DFT (r2SCAN) run on Li₄Cd₆Se₅S₃ (P-4m2) finished: unit-cell volume (18 atoms) = 432.7 Å³, volume per atom = 24.04 Å³